Computed values

[DFT (r2SCAN)] AuAgSr5 (P21/m): main component V_zz of the EFG tensor at Ag = -4.52 ×10²¹ V/m², EFG asymmetry parameter η at the Ag site = 0.16
[DFT (r2SCAN)] Bi4Ti3Ca (Fmmm): density of states at the Fermi energy = 0.34 per eV per atom